We ran Slack's formula on r2SCAN's elastic constants on Cd₂IP (space group I4̄2d) and found that its κ_lat at room temperature from Slack's equation is 0.7 W/(m K).